Calculated properties

La<sub>3</sub>O<sub>12</sub>Sc<sub>4</sub>Y [Pm]
functional: Boltzmann equation in r²SCAN
wave-like tunneling fraction of the lattice thermal conductivity at 300 K from the Boltzmann transport equation with r2SCAN: 13.55 %
ratio of maximum to minimum directional lattice thermal conductivity at 300 K from the Boltzmann transport equation with the r2SCAN functional: 1.18
lattice thermal conductivity along the least conductive direction at 300 K (BTE, r2SCAN): 3.54 W/m-K
average phonon linewidth-to-frequency ratio at 300 K from the Boltzmann transport equation with r2SCAN: 2.87 %
mean phonon thermal conductivity at 300 K calculated with the r2SCAN functional: 3.87 W/m-K

Se<sub>6</sub>SiSn<sub>2</sub> [C2/c]
functional: Boltzmann equation in r²SCAN+rVV10
wave-like tunneling fraction of the lattice thermal conductivity at 300 K from the Boltzmann transport equation with r2SCAN: 29.04 %
ratio of maximum to minimum directional lattice thermal conductivity at 300 K from the Boltzmann transport equation with the r2SCAN functional: 1.78
lattice thermal conductivity along the least conductive direction at 300 K (BTE, r2SCAN): 0.37 W/m-K
average phonon linewidth-to-frequency ratio at 300 K from the Boltzmann transport equation with r2SCAN: 4.06 %
average κ<sub>L</sub> at 300 K (BTE, r2SCAN): 0.47 W/m-K